Calculated properties

At the HSE06 level, monoclinic BeSiN2 (Cm) shows a calculated energy band gap of 6.14 eV.
According to HSE06, tetragonal copper gold iodide CuAuI2 (P-42m) has a calculated energy band gap of 2.27 eV.